At the rVV10 level, Ta4C2Se2TeS (Cm) shows a unit cell volume of 366.0 Å³ and a number of formula units Z of 2. At the CHGNet 0.3.0 (machine-learned potential) level, TiCoNiSi6 (No. 107) shows a unit cell volume of 254.1 Å³ and a number of formula units Z of 2.